Task: estimate the DFT-r2SCAN result for a dilute B solute on Ge's site in SnGe7 in P-43m.
Answer: ΔH_sol at saturation 1.04 eV and solute misfit volume -23.9 Å³ per solute atom

Q: What does DFT-r2SCAN give for Nb at infinite dilution in CsCl-type RuAl (remark: it replaces Al)?
A: The ΔH_sol at saturation is 0.03 eV, the solute misfit volume is 5.4 Å³ per solute atom and the E_bind of the solute with its most strongly bound neighboring vacancy is -0.12 eV.

Task: estimate the DFT-r2SCAN result for Co at infinite dilution in orthorhombic PtSi (remark: it replaces Pt).
Answer: ΔH_sol at saturation -0.03 eV and solute misfit volume -6.9 Å³ per solute atom

Q: What does r2SCAN+rVV10 give for Sn at infinite dilution in 1T-PtTe2 (remark: it replaces Te)?
A: The ΔH_sol at saturation is 0.27 eV and the solute misfit volume is -1.3 Å³ per solute atom.

Q: What does DFT-r2SCAN give for Sn at infinite dilution in epsilon-Fe5Al8 (remark: it replaces Al)?
A: The ΔH_sol at saturation is 1.28 eV and the solute misfit volume is 7.9 Å³ per solute atom.

Task: estimate the DFT-r2SCAN result for Al at infinite dilution in cubic Laves phase TaCo2 (remark: it replaces Ta).
Answer: ΔH_sol at saturation 0.76 eV and solute misfit volume -3.0 Å³ per solute atom

Q: What does DFT-r2SCAN give for Ca at infinite dilution in EuZrSe3 (europium zirconium selenide) in #62 (remark: it replaces Eu)?
A: The ΔH_sol at saturation is 0.38 eV and the solute misfit volume is -2.0 Å³ per solute atom.